compound; symmetry; functional; remark; magnetic moment [μB/formula unit]
AgGaSiS₄; I222; HSEsol; -; 0.00
MnHgI₂; C2/m; HLE17; -; 0.00
iron titanium trioxide; P1̄; r2SCAN+U; -; 0.00
LiAlSn₂Sb₄; I4̄; r2SCAN+rVV10; -; 0.00
RuCo₂Ni; Cm; BLYP; another spin order may be lower; 2.98
BaAgScTe₃; Cmcm; r2SCAN+rVV10; -; 0.00
Ca₂Ir₃Si; R3̄m; r²SCAN; -; 0.00
Cs₇CaPd₄I₂₄; Cm; HSEsol; -; 0.00
Ni₄Ag₃; I4/mmm; r²SCAN; another spin order may be lower; 2.55
Ni₄Co₈Pd₃Pt; P3m1; HSE06; another spin order may be lower; 22.09
double perovskite Ca₂LuSbO₆; -; r²SCAN; -; 0.00
C15 ZrIr₂; -; r²SCAN; -; 0.00
Ca2Pd2Cd; C2/c; r²SCAN; -; 0.00
BeSiS3; C222; r2SCAN+rVV10; -; 0.00
Bi2HgTe3; P-3m1; r²SCAN; -; 0.00
Ni2PdAl; P4/mmm; r²SCAN; another spin order may be lower; 0.85